GdPaMn4Si4 (space group P4/mmm, tetragonal) / r²SCAN / Bader partial charge averaged over Gd sites 1.54 e / Bader partial charge averaged over Pa sites 1.55 e / Bader partial charge averaged over Mn sites 0.29 e / Bader partial charge averaged over Si sites -1.07 e
SrCeCuSe2S (space group Cmcm, orthorhombic) / r2SCAN+rVV10 / Bader partial charge averaged over Sr sites 1.54 e / Bader partial charge averaged over Ce sites 1.78 e / Bader partial charge averaged over Cu sites 0.33 e / Bader partial charge averaged over Se sites -1.19 e / Bader partial charge averaged over S sites -1.26 e
Fe5Ga3Si2 (space group Cmcm, orthorhombic) / r²SCAN / Bader partial charge averaged over Fe sites 0.01 e / Bader partial charge averaged over Ga sites 0.08 e / Bader partial charge averaged over Si sites -0.14 e
Mn5FeCo4 (space group P4/mmm) / r²SCAN / Bader partial charge averaged over Mn sites 0.43 e / Bader partial charge averaged over Fe sites -0.22 e / Bader partial charge averaged over Co sites -0.49 e
Au6Zn5Ga (space group Cmmm, orthorhombic) / r²SCAN / Bader partial charge averaged over Au sites -0.64 e / Bader partial charge averaged over Zn sites 0.63 e / Bader partial charge averaged over Ga sites 0.66 e
Hf3Zr2Ge3 (space group P63/mcm) / r²SCAN / Bader partial charge averaged over Hf sites 1.17 e / Bader partial charge averaged over Zr sites 1.09 e / Bader partial charge averaged over Ge sites -1.90 e
ScNiRuAl (space group Pmmm) / r²SCAN / Bader partial charge averaged over Sc sites 1.49 e / Bader partial charge averaged over Ni sites -1.11 e / Bader partial charge averaged over Ru sites -1.89 e / Bader partial charge averaged over Al sites 1.50 e
Ni3Sn(PO4)4 (space group Pm) / r2SCAN+U / Bader partial charge averaged over Ni sites 1.51 e / Bader partial charge averaged over Sn sites 2.69 e / Bader partial charge averaged over P sites 3.87 e / Bader partial charge averaged over O sites -1.42 e
Mg4NiBi (space group C2/c, monoclinic) / r²SCAN / Bader partial charge averaged over Mg sites 1.42 e / Bader partial charge averaged over Ni sites -3.29 e / Bader partial charge averaged over Bi sites -2.37 e
MgIr4Al3 (space group P4/mmm, tetragonal) / r²SCAN / Bader partial charge averaged over Mg sites 1.63 e / Bader partial charge averaged over Ir sites -2.10 e / Bader partial charge averaged over Al sites 2.25 e
Ti3Mn2Ru (space group P4/mmm, tetragonal) / r²SCAN / Bader partial charge averaged over Ti sites 1.21 e / Bader partial charge averaged over Mn sites -1.03 e / Bader partial charge averaged over Ru sites -1.56 e
TiNiSi-type LaPtSn (space group Pnma) / r²SCAN / Bader partial charge averaged over La sites 1.55 e / Bader partial charge averaged over Pt sites -1.55 e / Bader partial charge averaged over Sn sites 0.00 e
ZnGa2Se2S2 (space group C2, monoclinic) / r²SCAN / Bader partial charge averaged over Zn sites 0.89 e / Bader partial charge averaged over Ga sites 1.20 e / Bader partial charge averaged over Se sites -0.74 e / Bader partial charge averaged over S sites -0.91 e
Ac3N2Cl3 (space group Cmcm, orthorhombic) / r2SCAN+rVV10 / Bader partial charge averaged over Ac sites 2.04 e / Bader partial charge averaged over N sites -1.83 e / Bader partial charge averaged over Cl sites -0.82 e
Sr2Pt4InAl3 (space group P-4m2) / r²SCAN / Bader partial charge averaged over Sr sites 1.43 e / Bader partial charge averaged over Pt sites -2.17 e / Bader partial charge averaged over In sites 0.48 e / Bader partial charge averaged over Al sites 1.77 e
CaAgMoCl6 (space group P-31c) / r2SCAN+U+rVV10 / Bader partial charge averaged over Ag sites 0.68 e / Bader partial charge averaged over Ca sites 1.59 e / Bader partial charge averaged over Mo sites 1.74 e / Bader partial charge averaged over Cl sites -0.67 e